Simulation summary

Formula & Symmetry & Method & Result \\
\hline
MgSb2TiS6 & R3 & PET-OMat-S (machine-learned potential) & unit-cell volume (hexagonal axes) 682.4 Å³; number of atoms in the cell 30 \\
Al1 In1 N4 Sc2 & No. 10 & DFT-PBEsol & volume of the unit cell 87.05 Å³; number of formula units Z 1 \\
Al4 Cu1 Ti1 & No. 65 & DFT-HSE06 & unit cell volume (Z = 2) 217.4 Å³ \\
γ-ZrH & - & DFT-r2SCAN & unit cell volume 52.48 Å³; number of formula units Z 2; volume per atom 13.12 Å³ \\
RuRhNi2 & I-4m2 & r²SCAN+rVV10 & unit-cell volume (Z = 2) 95.53 Å³ \\
Co1 Lu1 Si1 & No. 129 & DFT-r2SCAN & conventional cell volume (6 atoms) 97.21 Å³ \\
CoZrSi2 & Pmn21 & DFT-PBE & cell volume V (8 atoms) 114.4 Å³; volume per atom 14.30 Å³ \\
Al2 Cu1 Ni1 & No. 187 & DFT-r2SCAN & volume of the conventional unit cell (4 atoms) 50.90 Å³ \\
Hf2 Ru1 Ta1 & No. 123 & TM & unit-cell volume 72.63 Å³; number of atoms in the cell 4 \\
CaF2 & P42/mnm & DFT-r2SCAN & cell volume 95.04 Å³; number of atoms in the cell 6 \\
Cr1 Mn3 Te8 & No. 166 & r²SCAN+rVV10 & cell volume V (hexagonal axes) 972.4 Å³; number of atoms in the cell 36 \\
Ga4 Mg1 Rh5 & No. 123 & DFT-r2SCAN & conventional cell volume (10 atoms) 137.4 Å³ \\
TbNi4B & P6/mmm & DFT-r2SCAN & unit-cell volume 145.7 Å³; number of atoms in the cell 12 \\
O5 Sr3 Ta1 & No. 127 & DFT-r2SCAN & cell volume V 277.2 Å³; number of atoms in the cell 18 \\
Ba2 Ni1 Si3 & No. 25 & DFT (LDA) & volume of the unit cell 139.3 Å³; number of atoms in the cell 6; volume per atom 23.22 Å³ \\
Co1 Cu8 & No. 139 & GAM & cell volume V (Z = 2) 225.0 Å³ \\